Computed values

Formula  Space group  Functional  Result
FeB-type TiSi  Pnma, #62  r²SCAN  unit-cell volume (Z = 4) 117.9 Å³
CdSnAsSb  Cc  PET-OMat-S (machine-learned potential)  volume of the unit cell (16 atoms) 525.5 Å³
Sn₂SiSe₂S₂  Cm, #8  PET-OMAD-S (machine-learned potential)  volume of the conventional unit cell 379.6 Å³; number of formula units Z 2; volume per atom 27.11 Å³
SbO₂F  C2/c, #15  r2SCAN+D4  unit-cell volume (Z = 4) 197.9 Å³; volume per atom 12.37 Å³